Calculated properties

Compound  Symmetry  System  Functional  Remark  Maximum zone-center phonon frequency (no LO-TO splitting) [cm-1]
Cu₂ZrP₂  No. 164  +4.5% uniaxial strain along [0001], other dimensions held  HSE06  without LO-TO splitting  312
RhSbO₄  No. 109  -  r²SCAN  without LO-TO splitting  774
MgY₃O  No. 221  on the lattice of MgSc3O  MACE-MPA-0 (machine-learned potential)  without LO-TO splitting  526
Mn₆Si₂B  No. 189  -  r²SCAN  without LO-TO splitting  590